We ran DFT-r2SCAN on La2PdPtSn4 (space group Pm, no. 6) and found that its volume of the conventional unit cell is 202.6 Å³ and its number of formula units Z is 1.
When LaYAl2O6 (space group I-42m, no. 121) is calculated with DFT-PBEsol, the volume of the conventional unit cell is 209.6 Å³, the number of formula units Z is 2 and the volume per atom is 10.48 Å³.
When hexagonal MnFeP (space group P-62m) is calculated with DFT-r2SCAN, the volume of the conventional unit cell is 103.4 Å³ and the number of atoms in the cell is 9.
We ran DFT-r2SCAN on Fe4Ir2GaSi (space group P-4m2, no. 115) and found that its volume of the conventional unit cell (8 atoms) is 100.7 Å³ and its volume per atom is 12.58 Å³.
We ran DFT-r2SCAN on Ti2AuSn (space group P4/mmm, no. 123) and found that its volume of the conventional unit cell (4 atoms) is 72.04 Å³ and its volume per atom is 18.01 Å³.
We ran r2SCAN+rVV10 on PdTe4 (space group Pmna) and found that its volume of the conventional unit cell is 281.1 Å³ and its number of atoms in the cell is 10.
When Nb5Ga (space group P2/m) is calculated with HISS, the volume of the conventional unit cell (Z = 1) is 104.0 Å³.
When Ba3Pd9SbP2 (space group P-3m1, no. 164) is calculated with DFT-r2SCAN, the volume of the conventional unit cell is 330.6 Å³ and the number of formula units Z is 1.
When CoS (space group F-43m) is calculated with r2SCAN+rVV10, the volume of the conventional unit cell is 149.6 Å³ and the number of formula units Z is 4.
When Ac6NpO12 (space group R-3, no. 148) is calculated with DFT-r2SCAN, the volume of the conventional unit cell (hexagonal axes, Z = 3) is 1040 Å³.
When LiAg3I4 (space group I-42m, no. 121) is calculated with DFT-r2SCAN, the volume of the conventional unit cell is 557.6 Å³ and the number of formula units Z is 2.
When TiAl2Si (space group I-4m2, no. 119) is calculated with DFT-r2SCAN, the volume of the conventional unit cell (Z = 2) is 117.0 Å³.
When Hf2Ge (space group I4/mcm) is calculated with DFT-PBEsol, the volume of the conventional unit cell (12 atoms) is 225.4 Å³.
We ran DFT-r2SCAN on Ir4AgB3 (space group Pmmm, no. 47) and found that its volume of the conventional unit cell is 191.2 Å³ and its number of formula units Z is 2.
When Gd2Mo3Si4 (space group P2_1/c, no. 14) is calculated with PBE+U, the volume of the conventional unit cell (Z = 2) is 308.9 Å³ and the volume per atom is 17.16 Å³.
When BaCeO3 (space group Pnma) is calculated with DFT-r2SCAN, the volume of the conventional unit cell is 342.4 Å³ and the number of atoms in the cell is 20.
When Mo3GeSi2 (space group P4/mmm, no. 123) is calculated with PET-MAD-S 1.6 (machine-learned potential), the volume of the conventional unit cell (Z = 1) is 85.10 Å³.
We ran r2SCAN+D3(BJ)-ATM on RbTaF6 (space group Fm-3m, no. 225) and found that its volume of the conventional unit cell (32 atoms) is 830.4 Å³ and its volume per atom is 25.95 Å³.
We ran DFT-HSE06 on Ta8Au (space group I4/mmm, no. 139) and found that its volume of the conventional unit cell (Z = 2) is 322.9 Å³.
When K4Ca4As3P (space group I4mm, no. 107) is calculated with MACE-MPA-0 (machine-learned potential), the volume of the conventional unit cell (24 atoms) is 779.7 Å³ and the volume per atom is 32.49 Å³.
When Li3BiBrCl5 (space group P1, no. 1) is calculated with DFT-r2SCAN, the volume of the conventional unit cell is 249.8 Å³ and the number of formula units Z is 1.
When MgHfPd3 (space group Cm, no. 8) is calculated with DFT-r2SCAN, the volume of the conventional unit cell is 163.9 Å³ and the number of formula units Z is 2.
We ran DFT-r2SCAN on OsReO4 (space group C2/m, no. 12) and found that its volume of the conventional unit cell (Z = 4) is 256.8 Å³ and its volume per atom is 10.70 Å³.
When MnCo3Pd2Ni2 (space group P-4m2, no. 115) is calculated with DFT-PBEsol, the volume of the conventional unit cell (Z = 1) is 94.99 Å³.
When Sn2GeSiC2N8 (space group Pm, no. 6) is calculated with PET-OMat-S+D3(BJ) (machine-learned potential), the volume of the conventional unit cell is 156.1 Å³, the number of formula units Z is 1 and the volume per atom is 11.15 Å³.
We ran PET-MAD-S 1.6 (machine-learned potential) on CuAlSn2P4 (space group I-4, no. 82) and found that its volume of the conventional unit cell (16 atoms) is 353.6 Å³ and its volume per atom is 22.10 Å³.
When Cs2MnO4 (space group Pnma) is calculated with r2SCAN+U, the volume of the conventional unit cell is 591.6 Å³, the number of formula units Z is 4 and the volume per atom is 21.13 Å³.
We ran PBEsol+D3(BJ) on CuAsS (space group P-3m1, no. 164) and found that its volume of the conventional unit cell (Z = 2) is 110.0 Å³.
When Sr2SnRuO6 (space group C2/m, no. 12) is calculated with DFT-r2SCAN, the volume of the conventional unit cell (Z = 2) is 256.4 Å³.
When TiSn2O4 (space group P4_2/mbc, no. 135) is calculated with DFT-r2SCAN, the volume of the conventional unit cell is 431.5 Å³ and the number of atoms in the cell is 28.
When BiInO3 (space group R32) is calculated with DFT-PBEsol, the volume of the conventional unit cell (hexagonal axes, Z = 6) is 439.0 Å³.
When Ir5LiAl4 (space group P4/mmm) is calculated with DFT-r2SCAN, the volume of the conventional unit cell (Z = 1) is 131.1 Å³.